DFT results

Task: estimate the r²SCAN result for YPd4Ge in Pmma.
Answer: interband imaginary permittivity ε″ at 0.5 eV 55, interband imaginary permittivity ε″ at 0.75 eV 41, interband imaginary permittivity ε″ at 1 eV 39, interband imaginary permittivity ε″ at 1.25 eV 35, interband imaginary permittivity ε″ at 1.5 eV 28 and interband imaginary permittivity ε″ at 2 eV 22

Task: estimate the r²SCAN result for Ru9Zn7Sb8 in Fm-3m.
Answer: interband imaginary permittivity ε″ at 0.5 eV 49, interband imaginary permittivity ε″ at 0.75 eV 26, interband imaginary permittivity ε″ at 1 eV 24, interband imaginary permittivity ε″ at 1.25 eV 21, interband imaginary permittivity ε″ at 1.5 eV 14 and interband imaginary permittivity ε″ at 2 eV 12

Task: estimate the r²SCAN result for TiCr2Mn3 in P4/mmm.
Answer: interband imaginary permittivity ε″ at 0.5 eV 30, interband imaginary permittivity ε″ at 0.75 eV 23, interband imaginary permittivity ε″ at 1 eV 17, interband imaginary permittivity ε″ at 1.25 eV 19, interband imaginary permittivity ε″ at 1.5 eV 18 and interband imaginary permittivity ε″ at 2 eV 12

Task: estimate the r²SCAN result for SrBi2F11 in Ibam.
Answer: interband imaginary permittivity ε″ at 0.5 eV 0.06, interband imaginary permittivity ε″ at 0.75 eV 1.7, interband imaginary permittivity ε″ at 1 eV 1.9, interband imaginary permittivity ε″ at 1.25 eV 0.59, interband imaginary permittivity ε″ at 1.5 eV 0.15 and interband imaginary permittivity ε″ at 2 eV 0.01